Calculated properties

Calculations on Hf3Ge3S2Se10 (space group Cm) with r2SCAN+D3(BJ) yield a mean distance from the Ge site to its 6 nearest neighbours of 2.657 Å.